DFT results

AgZnN in F$\bar{4}$3m by WC -> unit-cell volume (12 atoms) 157.7 Å³
MgTiSi$_2$O$_7$ in C2 by SevenNet-0 (machine-learned potential) -> conventional cell volume 243.7 Å³, number of formula units Z 2
tetragonal BaO$_2$ in I4/mmm by r2SCAN meta-GGA -> cell volume 99.54 Å³, number of atoms in the cell 6
Ta$_2$AlC MAX phase by vdW-DF2 -> volume of the conventional unit cell 120.8 Å³, number of atoms in the cell 8, volume per atom 15.10 Å³
BaPdSbF in P4/nmm by r2SCAN meta-GGA -> unit cell volume 188.6 Å³, number of formula units Z 2
Mg$_2$Zn$_2$SnSiO$_8$ in C2/m by rigid-ion Morse (force field) -> unit cell volume 299.8 Å³, number of formula units Z 2, volume per atom 10.71 Å³
Cs2SrCd2Te4 in C2/m by r2SCAN+rVV10 -> cell volume 703.8 Å³, number of atoms in the cell 18
Al$_2$SiSe in I$\bar{4}$2d by DFT (PBEsol) -> cell volume V (16 atoms) 373.1 Å³
Au$_5$Al in P4/mmm by MS-B86bl -> conventional cell volume 100.8 Å³, number of formula units Z 1
Heusler TiRu$_2$Sn in Fm$\bar{3}$m by r2SCAN meta-GGA -> conventional cell volume 245.4 Å³, number of formula units Z 4
Hf4Ru3Zn in P4/mmm by r2SCAN+rVV10 -> unit cell volume (Z = 1) 135.1 Å³
ZrNbAl$_6$ in P4/mmm by r2SCAN meta-GGA -> cell volume V (Z = 1) 132.7 Å³
K$_3$Pu$_3$TeS$_8$ in R$\bar{3}$m by r2SCAN+rVV10 -> conventional cell volume (hexagonal axes) 1264 Å³, number of atoms in the cell 45
ZrSi$_2$ in P6$_2$22 by r2SCAN+SOC -> cell volume V 149.5 Å³, number of atoms in the cell 9, volume per atom 16.62 Å³
FrK$_2$NbO$_4$ in I$\bar{4}$2m by PET-MAD-S 1.6 (machine-learned potential) -> cell volume V (16 atoms) 354.4 Å³, volume per atom 22.15 Å³
La$_4$N$_2$O$_3$ in Pnnm by r2SCAN+D3(BJ)-ATM -> cell volume 312.8 Å³, number of atoms in the cell 18
CsTi$_3$O$_5$ in Cmcm by r2SCAN meta-GGA -> volume of the unit cell 494.3 Å³, number of formula units Z 4
LiLaMn$_2$O$_6$ in Pmc2$_1$ by PBE+U -> unit-cell volume 220.4 Å³, number of formula units Z 2
Pt$_2$Cu in I4$_1$/amd by DFT (PBEsol) -> unit cell volume (Z = 4) 190.7 Å³, volume per atom 15.89 Å³
CdZrBi$_2$ in R$\bar{3}$m by DFT (PBEsol) -> cell volume V (hexagonal axes) 326.7 Å³, number of formula units Z 3
NaIn$_3$As$_2$Te$_2$ in P$\bar{4}$m2 by r2SCAN meta-GGA -> cell volume V 264.7 Å³, number of atoms in the cell 8, volume per atom 33.09 Å³
YGaN$_2$ in R$\bar{3}$m by DFT (PBE) -> unit cell volume (hexagonal axes) 146.6 Å³, number of formula units Z 3
B$_3$BiAsSb in P3m1 by PET-OMat-S (machine-learned potential) -> cell volume V (Z = 1) 106.8 Å³, volume per atom 17.80 Å³
C10H16CdN2O4S4 in P-1 by r2SCAN+rVV10 -> unit cell volume (37 atoms) 392.2 Å³
SrAgAlF$_6$ in P$\bar{3}$1c by r2SCAN meta-GGA -> conventional cell volume 263.3 Å³, number of formula units Z 2
Cs$_2$PdClF$_3$ in Amm2 by r2SCAN+rVV10 -> volume of the conventional unit cell 349.6 Å³, number of formula units Z 2
K$_2$NiTe$_2$ in C2/m by DFT (PBEsol) -> volume of the conventional unit cell 303.4 Å³, number of formula units Z 2
β-tridymite SiO$_2$ by rigid-ion Morse (force field) -> volume of the unit cell (Z = 4) 204.1 Å³, volume per atom 17.01 Å³
TiO2 in P3121 by rigid-ion Morse (force field) -> unit cell volume (Z = 3) 172.7 Å³
RhZn$_2$Al$_6$ in P$\bar{6}$2m by MACE-MPA-0 (machine-learned potential) -> unit-cell volume 139.9 Å³, number of atoms in the cell 9
Si$_3$O$_5$ in P1 by r2SCAN+U -> unit cell volume 104.6 Å³, number of formula units Z 1
HfTiO4 in I41md by HSE06 hybrid DFT -> volume of the conventional unit cell (24 atoms) 274.3 Å³